Computed values

We ran EAM (force field) on PtNiCu₃ (Imm2) and found that its unit cell volume (Z = 2) is 117.5 Å³.
When cubic strontium stannate (Pm3̄m) is calculated with PBE+D3(BJ), the unit cell volume (5 atoms) is 69.66 Å³ and the volume per atom is 13.93 Å³.
When Tl₂Cu₂SiS₄ (Ibam) is calculated with r²SCAN+rVV10, the unit cell volume (Z = 4) is 744.1 Å³.
When CLYC (cesium lithium yttrium chloride) is calculated with r²SCAN, the unit cell volume (Z = 4) is 1149 Å³ and the volume per atom is 28.73 Å³.
We ran GGA-PBE on BaCaZr₂O₆ (Cmmm) and found that its unit cell volume is 292.5 Å³, its number of atoms in the cell is 20 and its volume per atom is 14.62 Å³.
When BaTa₂S₄ (Pmm2) is calculated with r²SCAN+rVV10, the unit cell volume is 305.8 Å³ and the number of formula units Z is 2.
We ran r²SCAN+rVV10 on CdVO₃ (Pnma) and found that its unit cell volume is 264.2 Å³ and its number of formula units Z is 4.
When GeSi₃O₈ (Immm) is calculated with GGA-PBEsol, the unit cell volume is 197.9 Å³ and the number of formula units Z is 2.
When Li₂Cl₃ (R3̄c) is calculated with LDA, the unit cell volume (hexagonal axes) is 519.8 Å³, the number of atoms in the cell is 30 and the volume per atom is 17.33 Å³.
We ran LDA on AlBSb₂ (R3m) and found that its unit cell volume (hexagonal axes, Z = 3) is 278.3 Å³.
We ran GGA-PBEsol on PbMgSnSe₃ (C2) (remark: doubtful: it relaxed to a cell whose proportions differ from the given one's by over 8%) and found that its unit cell volume (12 atoms) is 302.6 Å³ and its volume per atom is 25.22 Å³.
We ran LDA on MgZnSe2 (R-3m) and found that its unit cell volume (hexagonal axes) is 229.4 Å³ and its number of formula units Z is 3.
We ran r²SCAN on Na₃Sm₂(BO₃)₃ (Amm2) and found that its unit cell volume is 393.0 Å³ and its number of atoms in the cell is 34.
We ran SevenNet-0 (machine-learned potential) on Gd₄SnPTe₂ (P2/m) and found that its unit cell volume (Z = 1) is 232.6 Å³.
We ran GGA-PBEsol on MgZrSb (P4/nmm) and found that its unit cell volume (Z = 2) is 136.2 Å³.
We ran HSEsol on Ni₆CuAgGa₄ (I4/mmm) and found that its unit cell volume is 283.2 Å³ and its number of atoms in the cell is 24.
When InAlS₃ (R3c) is calculated with r²SCAN, the unit cell volume (hexagonal axes) is 585.9 Å³, the number of atoms in the cell is 30 and the volume per atom is 19.53 Å³.
We ran r²SCAN+rVV10 on YReNSeF₂ (P1) and found that its unit cell volume (24 atoms) is 391.2 Å³.
When Ra₂MnO₄ (Imm2) is calculated with r²SCAN+rVV10, the unit cell volume is 217.6 Å³, the number of atoms in the cell is 14 and the volume per atom is 15.54 Å³.
When IrRu₂ (I4/mcm) is calculated with PET-OMat-S (machine-learned potential), the unit cell volume (Z = 4) is 181.9 Å³ and the volume per atom is 15.16 Å³.
We ran r²SCAN+rVV10 on PtSb2(PO4)2(P2O7)2 (R-3) and found that its unit cell volume (hexagonal axes) is 1167 Å³, its number of formula units Z is 3 and its volume per atom is 12.55 Å³.
We ran GGA-PBE on Ge3SiO8 (C2) and found that its unit cell volume (24 atoms) is 373.5 Å³.
We ran r²SCAN+rVV10 on Sr₆NiPt (P312) and found that its unit cell volume (Z = 1) is 328.4 Å³ and its volume per atom is 41.05 Å³.
We ran vdW-DF3-opt1 on CsInTe₂ (I4̄m2) and found that its unit cell volume is 310.0 Å³ and its number of atoms in the cell is 8.
We ran OFR2 on ordered Ca₂Se₀.₅S₂.₅ (Cm) and found that its unit cell volume is 444.0 Å³ and its number of atoms in the cell is 20.
We ran r²SCAN+rVV10 on Rb₂MnBr₄ (I4/mmm) (remark: not the ground state) and found that its unit cell volume is 470.9 Å³ and its number of formula units Z is 2.
We ran r²SCAN+rVV10 on NaLa(CO₃)₂ (Pmc2₁) and found that its unit cell volume is 243.0 Å³ and its number of formula units Z is 2.
When Ca2Ta2O7 (C2/m) is calculated with GGA-PBEsol, the unit cell volume is 351.4 Å³ and the number of formula units Z is 2.
When MgGa2Te4 (R-3m) is calculated with r²SCAN+D3(BJ), the unit cell volume (hexagonal axes, Z = 3) is 643.8 Å³.
When RbCaF3 (Pm-3m) is calculated with r²SCAN+rVV10, the unit cell volume is 86.70 Å³, the number of atoms in the cell is 5 and the volume per atom is 17.34 Å³.
We ran GGA-PBE on Li₂NaBi (Fm3̄m) and found that its unit cell volume is 347.1 Å³ and its number of atoms in the cell is 16.
When ordered In₀.₅Ga₀.₅As (P1) is calculated with PET-OMAD-S (machine-learned potential), the unit cell volume (12 atoms) is 304.5 Å³.